First-principles data

Compound & Space group & Theory & Calculated direct gap E$_{g}$^dir [eV] & Calculated band gap in the presence of spin-orbit coupling [eV] \\
\hline
Li$_{2}$MgSi & P-43m & HSE06 & 0.59 & 0.48 \\